Calculated properties

We ran isotropic Eliashberg theory in r2SCAN on YNiBe₂ (space group #166) (spin-orbit: if heavy) and found that its isotropic Eliashberg T_c (r2SCAN, SOC-corrected where applicable) is 1.4 K.